| Formula | Symmetry | Functional | Remark | Result |
|---|---|---|---|---|
| Sn4SrSe3S2 | Immm, No. 71 | PBEsol | - | unit-cell volume (Z = 2) 522.2 Å³ |
| VSi4C5 | R3m | r2SCAN | - | unit-cell volume (hexagonal axes) 318.8 Å³; number of formula units Z 3 |
| Al4Co3Ru | P4/mmm, No. 123 | vdW-DF2 | - | unit-cell volume (8 atoms) 103.6 Å³; volume per atom 12.94 Å³ |
| IrIn2O6 | P4_2/mnm, No. 136 | r2SCAN | - | unit-cell volume (Z = 2) 220.9 Å³ |
| Cd2BaPAs | P4mm, No. 99 | PBEsol | - | unit-cell volume 144.7 Å³; number of atoms in the cell 5; volume per atom 28.94 Å³ |
| ordered Ga0.5Al0.5As0.75Sb0.25 | Pm, No. 6 | PBEsol | - | unit-cell volume (8 atoms) 193.8 Å³ |
| SrCa3Pb12 | Im-3m | PBE | - | unit-cell volume (32 atoms) 992.3 Å³ |
| AgK2Cl3 | P-3m1, No. 164 | LDA | - | unit-cell volume 146.1 Å³; number of formula units Z 1 |
| Li2VF6 | R-3 | r2SCAN+rVV10 | - | unit-cell volume (hexagonal axes, Z = 3) 294.8 Å³ |
| RuWGe2 | Fm-3m, No. 225 | r2SCAN | - | unit-cell volume 230.6 Å³; number of atoms in the cell 16 |
| Al2GaInAg4S8 | Amm2, No. 38 | HSE06 | - | unit-cell volume 709.4 Å³; number of formula units Z 2 |
| Na4MnPu3Se8 | R-3m | r2SCAN+rVV10 | - | unit-cell volume (hexagonal axes, 48 atoms) 1207 Å³ |
| ordered Mg0.25Cd0.25Zn0.375Hg0.125Te | Cm, No. 8 | PET-MAD-S 1.6 (machine-learned potential) | - | unit-cell volume (32 atoms) 1030 Å³ |
| MoCs2OF5 | I4mm, No. 107 | HSE06 | doubtful: two programs disagree under PBEsol | unit-cell volume (18 atoms) 401.7 Å³ |
| Zn2Mg2SiGeS8 | C2/m, No. 12 | MACE-MPA-0 (machine-learned potential) | - | unit-cell volume 544.8 Å³; number of formula units Z 2 |
| CuCo3Ta2 | R-3m, No. 166 | r2SCAN | - | unit-cell volume (hexagonal axes, Z = 3) 226.4 Å³ |
| V2TaC3 | Immm, No. 71 | PBE | - | unit-cell volume 118.1 Å³; number of atoms in the cell 12 |
| WMo2 | Fmmm | PET-MAD-S 1.6 (machine-learned potential) | - | unit-cell volume 190.5 Å³; number of atoms in the cell 12 |
| AlNiCo | I4mm, No. 107 | PET-OMat-S (machine-learned potential) | - | unit-cell volume (Z = 2) 69.28 Å³; volume per atom 11.55 Å³ |
| GaTi2Ge3 | Amm2, No. 38 | PET-OMAD-S (machine-learned potential) | - | unit-cell volume 186.4 Å³; number of atoms in the cell 12 |
| Ru3ReNb2Ge2 | Pn-3m, No. 224 | r2SCAN | - | unit-cell volume 236.3 Å³; number of formula units Z 2 |
| InGa3PBi3 | P3m1, No. 156 | HSE06 | - | unit-cell volume (Z = 1) 243.5 Å³; volume per atom 30.43 Å³ |
| Cd4MgZnSe5Te | Cm | N12 | - | unit-cell volume 672.3 Å³; number of formula units Z 2 |
| Ta2CSi | R-3m, No. 166 | LAK | - | unit-cell volume (hexagonal axes) 171.1 Å³; number of formula units Z 3 |